CdSnAsP (No. 24), Al on the Sn site by HSE06 => (0/-) level relative to the valence band maximum 0.03 eV, (0/-) level's depth below the conduction band minimum 0.72 eV
GaCr₃HfSe₈ (No. 160) by r2SCAN => maximum phonon frequency 286 cm^-1, highest long-wavelength LO phonon frequency ω_LO 286 cm^-1, mean vibrational frequency 169 cm^-1, Debye temperature from the first moment of the phonon density of states 323 K, largest phonon band gap 7 cm^-1, vibrational energy at 0 K 31.3 meV/atom
GeSi3C3Sn (P3m1) by GFN1-xTB (tight binding) => DOS near E_F (about ±0.4 eV) 0.060 states/eV per atom
HgAl₂Se₄ (No. 227) by r2SCAN => zz component of the Hg electric-field-gradient tensor in its principal axis system 0.00 ×10²¹ V/m², zz component of the Al electric-field-gradient tensor in its principal axis system -0.44 ×10²¹ V/m², EFG asymmetry (Al) 0.00, Al quadrupolar coupling constant C_Q (absolute value) 1.58 MHz, highest zero-field quadrupole resonance frequency of the Al nuclei 0.473 MHz, zz component of the Se electric-field-gradient tensor in its principal axis system 7.79 ×10²¹ V/m²
NaAcOCl₂ (No. 129) by r2SCAN => energy above the convex hull 36 meV/atom, cohesive energy E_c 4.92 eV/atom, D_calc 4.91 g/cm³, formation enthalpy with spin-orbit coupling -2.911 eV/atom
tetragonal Heusler Rh₂CoSb, Cu on the Co site, substitution level 1/8 by r²SCAN+rVV10 => DOS near E_F (about ±0.4 eV) 0.381 states/eV per atom, spin polarization around the Fermi energy -11.07 %, total magnetic moment per cell 15.8 Bohr magnetons, largest atomic spin magnetic moment 1.995 Bohr magnetons
LaY₄Cd (No. 123) by HSE06 (remark: without LO-TO splitting) => highest optical phonon frequency at Γ 124 cm^-1
Ni₂Si (No. 189) by r2SCAN => modulus of rigidity 79 GPa, modulus of elasticity in tension 212 GPa; vs expt.: Ni2Si (Pnma): Young's modulus 160.88 GPa
ScAlO3 perovskite (Pnma), Cr on Sc's site, in the growth that favours it most by r²SCAN with HSE06 band edges => formation energy (E_F = E_g/2) 0.96 eV
Th₃MgBi₅ (No. 193), elements: Bi and Mg by r²SCAN+rVV10 => ΔE for the lowest-energy Bi↔Mg site swap 2.71 eV
YRu2As2 (I4/mmm) by r2SCAN => absorption cross section per particle volume (C_abs/V) for a small sphere immersed in water, 400 to 700 nm 15 μm²/μm³, absorption cross section per particle volume (C_abs/V) for a small sphere immersed in water, 700 to 1350 nm 5.9 μm²/μm³
CsAg2HfF8 (C2/m) by r²SCAN shifted to the HSE06 gap => refractive index n in the crystallographic c direction at λ = 589 nm 1.12, index of refraction for b-polarized light (589 nm) 1.47, n(589 nm) for E ⊥ bc 1.64
pyrite-type FeTe₂ (No. 205) by PBEsol+DMFT => max. long-lived d moment (PM state) 0.273 Bohr magnetons, instantaneous d-shell moment (maximum over sites) 1.637 Bohr magnetons, quasiparticle mass enhancement 1.510
Li₅Hg₃ (No. 65) by r2SCAN => λ_dip (reflectance) 700 nm, reflectivity at the dip 82 %
BPS4 (I222), S vacancy, in the growth that favours it most by r²SCAN+rVV10 with HSE06 band edges (remark: further charges may be stable) => formation energy (charge +1, Fermi level at VBM) 1.10 eV, formation energy (charge 0, Fermi level at VBM) 1.31 eV
Ce₂PdIn₈ (No. 123), at p = 2 GPa by PBEsol => volume strain ε_V -2.592 %
SrSnF₆ (No. 148) by r2SCAN => maximum phonon frequency 621 cm^-1, highest long-wavelength LO phonon frequency ω_LO 620 cm^-1, mean vibrational frequency 251 cm^-1, Debye temperature from the first moment of the phonon density of states 482 K, largest phonon band gap 189 cm^-1, vibrational energy at 0 K 46.7 meV/atom
SrHOI (No. 186) by r²SCAN+D4 => CBM effective mass 0.36 mₑ
Y₅Si₄ (No. 62) by r2SCAN => maximum phonon frequency 350 cm^-1, mean vibrational frequency 182 cm^-1, Debye temperature from the first moment of the phonon density of states 349 K, largest phonon band gap 26 cm^-1, vibrational energy at 0 K 33.9 meV/atom, specific isochoric heat capacity c_v at T = 298 K 0.375 J/(g K)
Cs₂CdBr₄ (No. 14) by r²SCAN and r²SCAN+rVV10 (remark: has imaginary modes) => ε_s 6.5
chalcopyrite ZnSnAs₂, Ti on the Sn site, x_Ti = 10% by HSE12 => calculated maximum gap around the Fermi energy 1.377 eV, calculated HOMO-LUMO energy gap ΔE_HL 1.377 eV; vs expt.: undoped ZnSnAs2 (I-42d): band gap 0.7 eV
alpha-Si₃N₄, valence-band holes by r²SCAN+SOC => Seebeck coefficient at 900 K and a carrier concentration of 1e+18 cm⁻³ 721 μV K⁻¹, Seebeck coefficient at 900 K and a carrier concentration of 1e+19 cm⁻³ 522 μV K⁻¹, Seebeck coefficient at 900 K and a carrier concentration of 1e+20 cm⁻³ 322 μV K⁻¹, Seebeck coefficient at 900 K and a carrier concentration of 1e+21 cm⁻³ 112 μV K⁻¹
Nb2Fe5SiB2 (P4/mbm) by r2SCAN => DOS at E_F 0.30 per eV per atom
AuCu3-type ThSn₃ (No. 221) by r2SCAN => reflectance at 450 nm 64 %, reflectance at 550 nm 67 %, reflectance at 633 nm 64 %, reflectance at 650 nm 63 %